{"compound": "monoclinic Ni5Co3Cu3", "space_group": "#8", "method": "AM05", "remark": "another spin order may be lower", "total spin moment [μB/formula unit]": 7.57}
{"compound": "monoclinic CeMoO4Cl", "space_group": "#7", "method": "vdW-DF3-opt2", "remark": "in its own antiferromagnetic order", "total spin moment [μB/formula unit]": 0.00}
{"compound": "EuC2", "space_group": "I4/mmm", "method": "PBEsol+U+SOC", "remark": "other calculations of this phase find no net moment", "total spin moment [μB/formula unit]": 6.78}
{"compound": "Cs3ReO5", "space_group": "Cmcm", "method": "r2SCAN", "total spin moment [μB/formula unit]": 0.00}